Computed values

At the r2SCAN+U+rVV10 shifted to the HSE06 gap level, monoclinic TiMgTlCl6 (Cc, no. 9) shows a long-wavelength refractive index of 1.82, a clamped-ion dielectric permittivity ε(∞) of 3.30, a real refractive index (589 nm) of 1.86, a long-wavelength Δn of 0.024, an optical birefringence at 589 nm of 0.030 and an energy at which direct absorption first reaches 1 per micrometre of 2.85 eV. According to r2SCAN+rVV10 shifted to the HSE06 gap, rhombohedral Na2KSbCl6 (R3, no. 146) has a long-wavelength refractive index of 1.81, a clamped-ion dielectric permittivity ε(∞) of 3.28, a real refractive index (589 nm) of 1.87, a long-wavelength Δn of 0.020, an optical birefringence at 589 nm of 0.024 and an Abbe number (νd) of 19. At the r2SCAN+rVV10 shifted to the HSE06 gap level, monoclinic NbAgCl6 (C2/m, no. 12) shows a long-wavelength refractive index of 2.18, a clamped-ion dielectric permittivity ε(∞) of 4.76, a real refractive index (589 nm) of 2.38, a long-wavelength Δn of 0.154, an optical birefringence at 589 nm of 0.207 and an energy at which direct absorption first reaches 1 per micrometre of 2.57 eV. According to r2SCAN+U+rVV10 shifted to the HSE06 gap, monoclinic MnRbCsBr4 (P21/m, no. 11) has a long-wavelength refractive index of 1.72, a clamped-ion dielectric permittivity ε(∞) of 2.96, a real refractive index (589 nm) of 1.75, a long-wavelength Δn of 0.013, an optical birefringence at 589 nm of 0.014 and an Abbe number (νd) of 33. According to r2SCAN+rVV10 shifted to the HSE06 gap, rhombohedral Pb2TlLiBr6 (R3, no. 146) has a long-wavelength refractive index of 2.14, a clamped-ion dielectric permittivity ε(∞) of 4.58, a real refractive index (589 nm) of 2.25, a long-wavelength Δn of 0.016, an optical birefringence at 589 nm of 0.015 and an Abbe number (νd) of 13. At the r2SCAN shifted to the HSE06 gap level, Cs4CaNp3O12 (Im-3m) shows a long-wavelength refractive index of 2.10, a clamped-ion dielectric permittivity ε(∞) of 4.41, a real refractive index (589 nm) of 2.18, an Abbe number (νd) of 18, an energy at which direct absorption first reaches 1 per micrometre of 3.71 eV and a calculated excess of the optical onset over the energy gap of 0.44 eV. At the r2SCAN+U shifted to the HSE06 gap level, orthorhombic CoLa3O6 (Cmc21, no. 36) shows a long-wavelength refractive index of 2.01, a clamped-ion dielectric permittivity ε(∞) of 4.03, a real refractive index (589 nm) of 2.06, a long-wavelength Δn of 0.078, an optical birefringence at 589 nm of 0.095 and an Abbe number (νd) of 24. At the r2SCAN+U shifted to the HSE06 gap level, tetragonal NiFr2F5 (P4/mmm, no. 123) shows a long-wavelength refractive index of 1.55, a clamped-ion dielectric permittivity ε(∞) of 2.41, a real refractive index (589 nm) of 1.57, a long-wavelength Δn of 0.039, an optical birefringence at 589 nm of 0.042 and an Abbe number (νd) of 40. At the r2SCAN+rVV10 shifted to the HSE06 gap level, rhombohedral InGeSe (R-3m, no. 166) shows a long-wavelength refractive index of 3.12, a clamped-ion dielectric permittivity ε(∞) of 9.75, a real refractive index (589 nm) of 3.41, a long-wavelength Δn of 0.168, an optical birefringence at 589 nm of 0.139 and an energy at which direct absorption first reaches 1 per micrometre of 0.98 eV. According to r2SCAN+U+rVV10 shifted to the HSE06 gap, orthorhombic TiI2Cl (Amm2, no. 38) has a long-wavelength refractive index of 2.19, a clamped-ion dielectric permittivity ε(∞) of 4.79, a real refractive index (589 nm) of 2.39, a long-wavelength Δn of 0.188, an optical birefringence at 589 nm of 0.268 and an energy at which direct absorption first reaches 1 per micrometre of 2.28 eV. According to r2SCAN shifted to the HSE06 gap, monoclinic Li4O4C (Cm, no. 8) has a long-wavelength refractive index of 1.55, a clamped-ion dielectric permittivity ε(∞) of 2.39, a real refractive index (589 nm) of 1.56, a long-wavelength Δn of 0.126, an optical birefringence at 589 nm of 0.132 and an Abbe number (νd) of 57. According to r2SCAN shifted to the HSE06 gap, α′-Ga2S3 (Cc, no. 9) has a long-wavelength refractive index of 2.36, a clamped-ion dielectric permittivity ε(∞) of 5.57, a real refractive index (589 nm) of 2.47, a long-wavelength Δn of 0.006, an optical birefringence at 589 nm of 0.008 and an Abbe number (νd) of 16. When it is measured, the size of the birefringence is 0.0239 (β, monoclinic, single crystal). When Ga2S3 (γ, F-43m) is measured, the electronic permittivity is 5.8 (298 K, infrared reflectivity). At the r2SCAN shifted to the HSE06 gap level, orthorhombic K3NbO9As2 (Pnma, no. 62) shows a long-wavelength refractive index of 1.72, a clamped-ion dielectric permittivity ε(∞) of 2.94, a real refractive index (589 nm) of 1.74, a long-wavelength Δn of 0.034, an optical birefringence at 589 nm of 0.033 and an Abbe number (νd) of 39. According to r2SCAN+rVV10 shifted to the HSE06 gap, NdYBr5 (P21/m) has a long-wavelength refractive index of 2.36, a clamped-ion dielectric permittivity ε(∞) of 5.59, a real refractive index (589 nm) of 2.10, a long-wavelength Δn of 0.354, an optical birefringence at 589 nm of 0.432 and an energy at which direct absorption first reaches 1 per micrometre of 1.08 eV. According to r2SCAN+rVV10 shifted to the HSE06 gap, monoclinic C12H12Cl4N2O4 (C2/c, no. 15) has a long-wavelength refractive index of 1.72, a clamped-ion dielectric permittivity ε(∞) of 2.96, a real refractive index (589 nm) of 1.75, a long-wavelength Δn of 0.103, an optical birefringence at 589 nm of 0.115 and an Abbe number (νd) of 35. At the r2SCAN shifted to the HSE06 gap level, trigonal CeNaRbF6 (P-31c, no. 163) shows a long-wavelength refractive index of 1.42, a clamped-ion dielectric permittivity ε(∞) of 2.02, a real refractive index (589 nm) of 1.43, a long-wavelength Δn of 0.025, an optical birefringence at 589 nm of 0.026 and an Abbe number (νd) of 48. According to r2SCAN shifted to the HSE06 gap, ScNbO4 (Cmmm) has a long-wavelength refractive index of 2.21, a clamped-ion dielectric permittivity ε(∞) of 4.87, a real refractive index (589 nm) of 2.28, a long-wavelength Δn of 0.269, an optical birefringence at 589 nm of 0.305 and an Abbe number (νd) of 24. At the r2SCAN shifted to the HSE06 gap level, Fr2PtH6 (Fm-3m) shows a long-wavelength refractive index of 1.75, a clamped-ion dielectric permittivity ε(∞) of 3.05, a real refractive index (589 nm) of 1.78, an Abbe number (νd) of 27, an energy at which direct absorption first reaches 1 per micrometre of 4.89 eV and a calculated excess of the optical onset over the energy gap of 0.01 eV. At the r2SCAN+rVV10 shifted to the HSE06 gap level, Cs2GaSb2 (Pnma) shows a long-wavelength refractive index of 2.70, a clamped-ion dielectric permittivity ε(∞) of 7.31, a real refractive index (589 nm) of 3.09, a long-wavelength Δn of 0.830, an optical birefringence at 589 nm of 0.941 and an energy at which direct absorption first reaches 1 per micrometre of 1.53 eV. At the r2SCAN+rVV10 shifted to the HSE06 gap level, Ba2GdInSe5 (Cmc21) shows a long-wavelength refractive index of 2.48, a clamped-ion dielectric permittivity ε(∞) of 6.17, a real refractive index (589 nm) of 2.75, a long-wavelength Δn of 0.069, an optical birefringence at 589 nm of 0.112 and an energy at which direct absorption first reaches 1 per micrometre of 2.14 eV. At the r2SCAN shifted to the HSE06 gap level, CuSnSeF (P4/nmm) shows a long-wavelength refractive index of 3.18, a clamped-ion dielectric permittivity ε(∞) of 10.1, a real refractive index (589 nm) of 4.37, a long-wavelength Δn of 0.459, an optical birefringence at 589 nm of 1.519 and an energy at which direct absorption first reaches 1 per micrometre of 2.06 eV. At the r2SCAN+U shifted to the HSE06 gap level, monoclinic Mn4Cs3P12O36 (Cm, no. 8) shows a long-wavelength refractive index of 1.62, a clamped-ion dielectric permittivity ε(∞) of 2.61, a real refractive index (589 nm) of 1.78, a long-wavelength Δn of 0.108, an optical birefringence at 589 nm of 0.509 and an energy at which direct absorption first reaches 1 per micrometre of 1.53 eV. At the r2SCAN shifted to the HSE06 gap level, tetragonal Au2BaO4 (I41/a, no. 88) shows a long-wavelength refractive index of 2.32, a clamped-ion dielectric permittivity ε(∞) of 5.39, a real refractive index (589 nm) of 2.43, a long-wavelength Δn of 0.229, an optical birefringence at 589 nm of 0.269 and an Abbe number (νd) of 16. According to r2SCAN shifted to the HSE06 gap, K2CePuO6 (Fm-3m) has a long-wavelength refractive index of 2.17, a clamped-ion dielectric permittivity ε(∞) of 4.70, a real refractive index (589 nm) of 2.29, an energy at which direct absorption first reaches 1 per micrometre of 2.56 eV, a calculated excess of the optical onset over the energy gap of 0.14 eV and an energy at which direct absorption first reaches 10 per micrometre of 3.26 eV. At the r2SCAN+rVV10 shifted to the HSE06 gap level, triclinic C21H14BrNO (P-1, no. 2) shows a long-wavelength refractive index of 1.99, a clamped-ion dielectric permittivity ε(∞) of 3.97, a real refractive index (589 nm) of 2.27, a long-wavelength Δn of 0.689, an optical birefringence at 589 nm of 1.092 and an energy at which direct absorption first reaches 1 per micrometre of 2.31 eV. At the r2SCAN shifted to the HSE06 gap with spin–orbit coupling level, monoclinic NpRbO4 (P21/c, no. 14) shows a long-wavelength refractive index of 1.98, a clamped-ion dielectric permittivity ε(∞) of 3.90, a real refractive index (589 nm) of 2.05, a long-wavelength Δn of 0.074, an optical birefringence at 589 nm of 0.107 and an Abbe number (νd) of 14. According to r2SCAN shifted to the HSE06 gap with spin–orbit coupling, monoclinic NpBa2LiO6 (C2/m, no. 12) has a long-wavelength refractive index of 2.04, a clamped-ion dielectric permittivity ε(∞) of 4.17, a real refractive index (589 nm) of 2.11, a long-wavelength Δn of 0.005, an optical birefringence at 589 nm of 0.005 and an energy at which direct absorption first reaches 1 per micrometre of 2.67 eV. According to r2SCAN shifted to the HSE06 gap, orthorhombic MgSeO4 (Cmcm, no. 63) has a long-wavelength refractive index of 1.71, a clamped-ion dielectric permittivity ε(∞) of 2.92, a real refractive index (589 nm) of 1.73, a long-wavelength Δn of 0.032, an optical birefringence at 589 nm of 0.033 and an Abbe number (νd) of 56. According to r2SCAN+U shifted to the HSE06 gap, monoclinic CoNiLa2O6 (P21/c, no. 14) has a long-wavelength refractive index of 2.89, a clamped-ion dielectric permittivity ε(∞) of 8.37, a real refractive index (589 nm) of 3.76, a long-wavelength Δn of 0.050, an optical birefringence at 589 nm of 0.160 and an energy at which direct absorption first reaches 1 per micrometre of 1.95 eV. According to r2SCAN+U shifted to the HSE06 gap, orthorhombic Fe2Ca2O5 (Ima2, no. 46) has a long-wavelength refractive index of 2.03, a clamped-ion dielectric permittivity ε(∞) of 4.13, a real refractive index (589 nm) of 2.10, a long-wavelength Δn of 0.038, an optical birefringence at 589 nm of 0.043 and an Abbe number (νd) of 19. At the r2SCAN shifted to the HSE06 gap level, Li2SmErSe4 (P2/m) shows a long-wavelength refractive index of 2.48, a clamped-ion dielectric permittivity ε(∞) of 6.17, a real refractive index (589 nm) of 2.67, a long-wavelength Δn of 0.114, an optical birefringence at 589 nm of 0.157 and an energy at which direct absorption first reaches 1 per micrometre of 3.33 eV. At the r2SCAN shifted to the HSE06 gap level, NaCd2Zn2As3 (R-3m) shows a long-wavelength refractive index of 3.55, a clamped-ion dielectric permittivity ε(∞) of 12.6, a real refractive index (589 nm) of 4.30, a long-wavelength Δn of 0.495, an optical birefringence at 589 nm of 0.154 and an energy at which direct absorption first reaches 1 per micrometre of 0.49 eV.